DFT results

| Crystal | Symmetry | Functional | Lattice parameter a [Å] | Unit cell dimension c [Å] | lab value |
|---|---|---|---|---|---|
| UB4 (uranium boride) | P4/mbm | PBE0 | 7.098 | 4.004 | a = 7.075, c = 3.979 Å (UB4 type, X-ray diffraction) |